h-TiAl2(131) surface
functional: r²SCAN
remark: on (131), O next to Al and Ti, H to Ti
r²SCAN co-adsorption energy of adjacent H2O fragments: -2.30 eV